Task: estimate the r²SCAN+rVV10 result for Sr4AsPBr2 (space group P2/m).
Answer: effective mass of electrons at an angle of 4° to [101] 0.45 mₑ and effective mass of electrons in the plane perpendicular to that direction 0.44 mₑ